Calculated properties

Crystal  Symmetry  Case  Method  Result
TaLuO₄  I4₁/a, No. 88  Mg atom occupying a Lu lattice site (Mg_Lu)  HSE06  (+1/-1) charge transition level above the VBM 1.16 eV; (+1/-1) charge transition level below the CBM 4.85 eV
NiLaCa₂Sr  P4/mmm, No. 123  -2.25% biaxial strain parallel to (100)  r2SCAN  V/N 35 Å3/atom
Zr₃Ca₂O₈  C2/m, No. 12  Zr monovacancy (V_Zr), crystallographic site 2a located at 0, 0, 0  r2SCAN with HSE06 band edges  zero-phonon line for electron capture in charge state -3 3.01 eV; relaxation energy for electron capture in charge state -3 1.35 eV; mean phonon energy ħω for electron capture at q = -3 51 meV; lower bound to the Huang-Rhys S factor for electron capture at a centre in charge state -3 26.3; classical barrier height E_b for radiationless electron capture at defect charge -3 0.51 eV; peak photon energy emitted if electron capture by the -3 charge state is radiative 1.66 eV
ZrAs  Fm-3m  -  r2SCAN  volumetric mass density 6.78 g/cm³; decomposition energy ΔE_d (compound minus competing phases) 65 meV per atom; cohesive energy 5.55 eV per atom; density of states at the Fermi level 0.50 per eV per atom
Na₃LiN₄O₁₂  R32, No. 155  -  r2SCAN  energy above hull (E_hull) 36 meV per atom; cohesive energy 3.87 eV per atom; volumetric mass density 2.21 g/cm³
SnHg₂GeSb₄  I4̄, No. 82  -  SevenNet-0 (machine-learned potential)  V/N 35 Å3/atom
La₄NS₃  Cmmm, No. 65  -  r2SCAN  shear modulus G 49.3 GPa; elastic modulus (E) 125 GPa; Poisson ratio 0.27; volumetric mass density 5.80 g/cm³; bulk modulus (K) 90.2 GPa; elastic anisotropy index Aᵁ 1.0
Pb2CdS3  Imm2  -  r2SCAN shifted to the HSE06 gap+SOC  zero-frequency electronic refractive index 3.50; high-frequency dielectric constant 12.3; real refractive index (589 nm) 4.25; optical birefringence (λ → ∞) 0.196; Δn(589 nm) 0.134; photon energy at which the direct absorption coefficient reaches 1 μm⁻¹ 1.08 eV
Mn₃S₄  P1̄, No. 2  -  r2SCAN  distance between the nearest manganese and sulfur atoms 2.34 Å
Mo4S5Se3  P3m1  -  EV93  calculated E_g 0.3 eV
(C₆H₄O₂)(C₆I₂F₄)  P1̄, No. 2  -  r2SCAN+rVV10  energy above hull (E_hull) 394 meV per atom; cohesive energy 5.09 eV per atom; volumetric mass density 2.64 g/cm³; spin-orbit-corrected formation energy per atom -0.337 eV per atom
ZnCaO₂  Pnma, No. 62  -  r2SCAN  B_0 109 GPa
InPtNb₆  Pm3̄, No. 200  -  r2SCAN  shortest Nb–Nb distance 2.53 Å; distance between the nearest niobium and platinum atoms 2.91 Å; distance between the nearest niobium and indium atoms 2.95 Å
InHf₄C₂As  P6̄m2, No. 187  -  r2SCAN  unit-cell parameter a 3.364 Å; unit-cell edge length c 13.61 Å; volumetric mass density 11.55 g/cm³; mean nearest-neighbour distance 2.449 Å
PuNp₂O₆  Immm, No. 71  -  HSE06  calculated E_g 2.2 eV
tungstenite (WS₂)  P6₃/mmc, No. 194  vacancy–Mo complex (V_S–Mo_W)  HSE06  binding energy for p-type limit, E_F = E_v (positive = bound) 0.00 eV; binding energy for E_F = E_v + E_g/2 (positive = bound) 0.00 eV; binding energy for n-type limit, E_F = E_c (positive = bound) 0.22 eV; binding energy for neutral defects (positive = bound) 0.00 eV